With HSEsol, we obtain for ThCd₁₆Ge₁₅As₃₂ [No. 81] a ρ of 5.73 g/cm3 and a signed distance to the hull of all other phases (positive above) of 44 meV/atom. Calculations on amorphous Zr62Al16Ta14Y8 oxide with r2SCAN+rVV10 (remark: a learned potential made the glass) yield a mass density of 5.649 g/cm3, a Young's modulus of 146.581 GPa, a mean cation coordination number of 6.157, a bond length (mean) of 2.088 Å and an energy of formation ΔE_f of -3.526 eV per atom. Calculations on In₂₃.₇Ge₆.₉Sn₅Zn₂.₇O₆₁.₈ glass with r2SCAN+rVV10 (remark: a learned potential made the glass) yield a mass density of 6.362 g/cm3, a Young's modulus of 103.735 GPa, a mean cation coordination number of 5.362, a bond length (mean) of 2.084 Å and an energy of formation ΔE_f of -1.767 eV per atom. With DFT-HSE06, we obtain for MgCdS2 [I-42d] a ρ of 3.471 g/cm3, an average nearest-neighbor distance of 2.475 Å, an a-axis lattice constant of 5.767 Å, a c of 11.55 Å and a mean bond length at the Cd site for 4-fold coordination of 2.548 Å. Calculations on Mg₁₀MnBi₆Te₂ [No. 6] with r2SCAN+rVV10 yield a ρ of 5.55 g/cm3, a signed distance to the hull of all other phases (positive above) of 33 meV/atom and an energy of cohesion of 2.61 eV per atom. Calculations on Tl₂Sn₂S₃ [No. 15] with r2SCAN+rVV10 yield a ρ of 6.44 g/cm3, a signed distance to the hull of all other phases (positive above) of -9 meV/atom and an energy of cohesion of 3.47 eV per atom. Experimentally, Tl2Sn2S3 (monoclinic) has a density of 6.54 g/cm³. Calculations on Au4AgAl [C2/m] with DFT-r2SCAN yield a ρ of 15.01 g/cm3, an average nearest-neighbor distance of 2.805 Å, an a-axis lattice constant of 4.841 Å, a cell length b of 9.007 Å, a c of 4.809 Å and a lattice angle β of the conventional cell of 103.2 °. With DFT-r2SCAN, we obtain for MgHfIr₂ [No. 225] a ρ of 15.31 g/cm3, a signed distance to the hull of all other phases (positive above) of -88 meV/atom, an energy of cohesion of 6.51 eV per atom and a total DOS at the Fermi energy of 0.05 per eV per atom. Calculations on YCrNbO7 [P-1] with r2SCAN+rVV10 yield a ρ of 3.87 g/cm3, a signed distance to the hull of all other phases (positive above) of 33 meV/atom and an energy of cohesion of 6.26 eV per atom. With r2SCAN+rVV10, we obtain for FeTe₄ [No. 12] a ρ of 6.70 g/cm3, a signed distance to the hull of all other phases (positive above) of 83 meV/atom, an energy of cohesion of 2.97 eV per atom and a total DOS at the Fermi energy of 0.28 per eV per atom. With r2SCAN+rVV10, we obtain for CuGaGe2P4 [Pc] a ρ of 4.36 g/cm3, a signed distance to the hull of all other phases (positive above) of 13 meV/atom and an energy of cohesion of 3.92 eV per atom. With r2SCAN+rVV10, we obtain for BiAlRuTe₅ [No. 31] a ρ of 6.71 g/cm3, a signed distance to the hull of all other phases (positive above) of 53 meV/atom, an energy of cohesion of 3.54 eV per atom and a total DOS at the Fermi energy of 0.06 per eV per atom. Calculations on TiCr2Ir3 [Cmcm] with DFT-r2SCAN yield a ρ of 14.34 g/cm3, an energy of cohesion of 6.00 eV per atom and a total DOS at the Fermi energy of 0.702 per eV per atom. Calculations on Cd₂GaF₇ [No. 14] with DFT-r2SCAN yield a ρ of 6.04 g/cm3, a signed distance to the hull of all other phases (positive above) of 31 meV/atom and an energy of cohesion of 3.74 eV per atom. Calculations on K₃ReClF₆ [No. 127] with DFT-r2SCAN yield a ρ of 3.75 g/cm3. With r2SCAN+rVV10, we obtain for RbSbSe₂ [No. 2] a ρ of 4.67 g/cm3, a signed distance to the hull of all other phases (positive above) of -22 meV/atom and an energy of cohesion of 3.08 eV per atom.